Simulation summary

Compound; Functional; Main component Vzz of the EFG tensor at Br [×10²¹ V/m²]; Asymmetry parameter η of the Br EFG tensor; Br quadrupolar coupling constant CQ (absolute value) [MHz]; Highest ν_NQR(Br) [MHz]
I-aurous bromide; r2SCAN+rVV10; -41.1; 0.13; 307; 154